Calculated properties

Crystal, Method, Closest atomic contact across the interface [Å], Interface dipole [eV]
I4/mmm Pt2Si(112) on P21/c LaTaO4(100), r2SCAN+rVV10, 1.68, 1.41
Pnma Sb2S3 (100) covered by Pm-3m Cu3Au (100), r2SCAN+rVV10, 2.26, -0.14